[Boltzmann equation in r²SCAN] ZrSn2O6 (Cmmm), temperature: 300: average κL at room temperature (BTE, r2SCAN) = 27.59 W/m·K, lattice thermal conductivity along the least conductive direction at room temperature (BTE, r2SCAN) = 22.27 W/m·K, anisotropy factor κ_lat(max)/κ_lat(min) at room temperature from the BTE with the r2SCAN meta-GGA = 1.69
[Boltzmann equation in r²SCAN] SrCaCo2N2 (#115), temperature: 300 (remark: without scattering by spins): average κL at room temperature (BTE, r2SCAN) = 18.03 W/m·K, lattice thermal conductivity along the least conductive direction at room temperature (r2SCAN) = 5.77 W/m·K, lattice thermal conductivity anisotropy κ_max/κ_min at room temperature (r2SCAN) = 4.2
[Boltzmann equation in r²SCAN+rVV10] chalcopyrite CuAlTe2, temperature: 300: average κL at room temperature (BTE, r2SCAN) = 11.03 W/m·K, lattice thermal conductivity along the least conductive direction at room temperature (BTE, r2SCAN) = 10.77 W/m·K, anisotropy factor κ_lat(max)/κ_lat(min) at room temperature from the BTE with the r2SCAN meta-GGA = 1.04, mean relative phonon linewidth at room temperature (BTE, r2SCAN) = 0.93 %, proportion of κL due to wave-like phonon tunnelling at room temperature (Boltzmann equation, r2SCAN) = 0.99 % [experiment: thermal conductivity 0.032 W/(cm K) (chalcopyrite)]